With PET-OMAD-S (machine-learned potential), we obtain for AgCuO (silver copper oxide) in Cmme a unit cell volume of 178.1 Å³ and a number of formula units Z of 4.